Simulation summary

amorphous SiO$_{2}$/HfO$_{2}$ with a mixed-oxide dipole layer (75% Ta, 25% Al) was studied in r2SCAN meta-GGA (remark: a learned potential made the glass), where its threshold voltage shift equals 0.017 V, its thickness added by the inserted layer equals 2.98 Å and its relative energy per cation (crystalline oxide = 0) equals 0.261 eV.